DFT results

| compound | space group | theory | result |
|---|---|---|---|
| monoclinic Ba4PtAg2 | C2/m | r2SCAN meta-GGA | energy above hull 26 meV/atom; cohesive energy 3.23 eV/atom; states at Fermi level 0.57 per eV per atom; unenhanced Sommerfeld coefficient 9.38 mJ/(mol K²); density 5.69 g/cm³; formation energy with spin-orbit coupling -0.414 eV/atom |
| orthorhombic Y2ZrS5 | Pnma | r2SCAN meta-GGA | isochoric heat capacity (50 K) 36.8 J/(mol K); isochoric heat capacity (100 K) 102.4 J/(mol K); isochoric heat capacity (200 K) 163.2 J/(mol K); isochoric heat capacity (298 K) 181.6 J/(mol K); isochoric heat capacity (600 K) 194.4 J/(mol K); isochoric heat capacity (1000 K) 197.6 J/(mol K) |